First-principles data

Task: estimate the HSE06 result for AlSiP in P3m1, trigonal.
Answer: calculated band gap 1.63 eV

Q: What does GW (G0W0 from r2SCAN) give for GeTe in Pnma, orthorhombic?
A: The calculated band gap is 0.68 eV.
Experimentally, GeTe (amorphous) has an optical gap of 0.7 eV (amorphous).

Q: What does r2SCAN+rVV10 give for Cs2SnAsH in P21/m?
A: The calculated band gap is 0.83 eV.

Task: estimate the HSE06 result for B$_2$PSb in R3m, rhombohedral (ε_[0001] = +1%, uniaxial).
Answer: calculated band gap 0.85 eV